First-principles data

r2SCAN+U gives titanium oxide (Ti$_2$O$_3$) (P-1) a total spin moment of 0.00 μB/formula unit.
PBE predicts that lanthanum yttrium gallium chloride (La$_2$YGa$_4$Cl) (I4/mcm) has a net moment per formula unit of 0.00 μB.